With r²SCAN, we obtain for orthorhombic Mg5Pt6Zn [Immm, No. 71] a ħω_p of 6.96 eV, an RMS Fermi velocity of 10.1 ×10⁵ m/s, a product of resistivity and mean free path of 10.6 ×10⁻¹⁶ Ω m², a lowest plasma frequency ω_p of 5.48 eV, a maximum plasma energy ħω_p of 7.67 eV and an electrical resistivity times electron mean free path (ρ·λ) for transport along the best axis of 8.57 ×10⁻¹⁶ Ω m².
With r2SCAN+U+rVV10, we obtain for Tl2AgMnCl6 [I4/m] a ħω_p of 1.85 eV, an RMS Fermi velocity of 5.08 ×10⁵ m/s, a product of resistivity and mean free path of 79.0 ×10⁻¹⁶ Ω m², a lowest plasma frequency ω_p of 1.77 eV, a maximum plasma energy ħω_p of 1.88 eV and an electrical resistivity times electron mean free path (ρ·λ) for transport along the best axis of 75.8 ×10⁻¹⁶ Ω m².
Calculations on monoclinic IrIn [C2/m, No. 12] with r²SCAN yield a ħω_p of 3.70 eV, an RMS Fermi velocity of 4.52 ×10⁵ m/s, a product of resistivity and mean free path of 17.2 ×10⁻¹⁶ Ω m², a lowest plasma frequency ω_p of 2.17 eV, a maximum plasma energy ħω_p of 5.28 eV and an electrical resistivity times electron mean free path (ρ·λ) for transport along the best axis of 8.93 ×10⁻¹⁶ Ω m².
Calculations on orthorhombic AcPtSn2 [Cmcm, No. 63] with r²SCAN yield a ħω_p of 4.15 eV, an RMS Fermi velocity of 6.89 ×10⁵ m/s, a product of resistivity and mean free path of 20.5 ×10⁻¹⁶ Ω m², a lowest plasma frequency ω_p of 2.81 eV, a maximum plasma energy ħω_p of 4.77 eV and an electrical resistivity times electron mean free path (ρ·λ) for transport along the best axis of 16.2 ×10⁻¹⁶ Ω m².
With r²SCAN, we obtain for monoclinic Zr8Fe2Ni [C2/m, No. 12] a ħω_p of 1.88 eV, an RMS Fermi velocity of 1.72 ×10⁵ m/s, a product of resistivity and mean free path of 26.6 ×10⁻¹⁶ Ω m², a lowest plasma frequency ω_p of 1.55 eV, a maximum plasma energy ħω_p of 2.22 eV and an electrical resistivity times electron mean free path (ρ·λ) for transport along the best axis of 20.7 ×10⁻¹⁶ Ω m².
Calculations on orthorhombic BaCuP2 [Cmcm, No. 63] with r²SCAN yield a ħω_p of 4.83 eV, an RMS Fermi velocity of 8.23 ×10⁵ m/s, a product of resistivity and mean free path of 18.4 ×10⁻¹⁶ Ω m², a lowest plasma frequency ω_p of 0.94 eV, a maximum plasma energy ħω_p of 6.34 eV and an electrical resistivity times electron mean free path (ρ·λ) for transport along the best axis of 11.0 ×10⁻¹⁶ Ω m².
Calculations on monoclinic La8RuRh2 [C2/m, No. 12] with r²SCAN yield a ħω_p of 2.03 eV, an RMS Fermi velocity of 2.34 ×10⁵ m/s, a product of resistivity and mean free path of 30.2 ×10⁻¹⁶ Ω m², a lowest plasma frequency ω_p of 1.84 eV, a maximum plasma energy ħω_p of 2.19 eV and an electrical resistivity times electron mean free path (ρ·λ) for transport along the best axis of 26.0 ×10⁻¹⁶ Ω m².
With r2SCAN+rVV10, we obtain for monoclinic MgBi2 [C2/m, No. 12] a ħω_p of 5.27 eV, an RMS Fermi velocity of 8.81 ×10⁵ m/s, a product of resistivity and mean free path of 16.5 ×10⁻¹⁶ Ω m², a lowest plasma frequency ω_p of 2.86 eV, a maximum plasma energy ħω_p of 7.07 eV and an electrical resistivity times electron mean free path (ρ·λ) for transport along the best axis of 10.0 ×10⁻¹⁶ Ω m².
Calculations on Co6RhIr [P-6m2] with r²SCAN yield a ħω_p of 5.16 eV, an RMS Fermi velocity of 4.10 ×10⁵ m/s, a product of resistivity and mean free path of 9.17 ×10⁻¹⁶ Ω m², a lowest plasma frequency ω_p of 5.06 eV, a maximum plasma energy ħω_p of 5.36 eV and an electrical resistivity times electron mean free path (ρ·λ) for transport along the best axis of 6.94 ×10⁻¹⁶ Ω m².
Calculations on tetragonal V5W2Al [I4/mmm, No. 139] with r²SCAN yield a ħω_p of 4.53 eV, an RMS Fermi velocity of 3.98 ×10⁵ m/s, a product of resistivity and mean free path of 10.6 ×10⁻¹⁶ Ω m², a lowest plasma frequency ω_p of 4.51 eV, a maximum plasma energy ħω_p of 4.57 eV and an electrical resistivity times electron mean free path (ρ·λ) for transport along the best axis of 10.5 ×10⁻¹⁶ Ω m².
Calculations on Ti3Ir3Ge2Si [P-62m] with r²SCAN yield a ħω_p of 2.40 eV, an RMS Fermi velocity of 1.86 ×10⁵ m/s, a product of resistivity and mean free path of 18.1 ×10⁻¹⁶ Ω m², a lowest plasma frequency ω_p of 1.75 eV, a maximum plasma energy ħω_p of 3.34 eV and an electrical resistivity times electron mean free path (ρ·λ) for transport along the best axis of 10.2 ×10⁻¹⁶ Ω m².
With r²SCAN, we obtain for Ca3MgAu3 [Cmcm] a ħω_p of 3.94 eV, an RMS Fermi velocity of 5.18 ×10⁵ m/s, a product of resistivity and mean free path of 18.6 ×10⁻¹⁶ Ω m², a lowest plasma frequency ω_p of 2.95 eV, a maximum plasma energy ħω_p of 4.71 eV and an electrical resistivity times electron mean free path (ρ·λ) for transport along the best axis of 14.8 ×10⁻¹⁶ Ω m².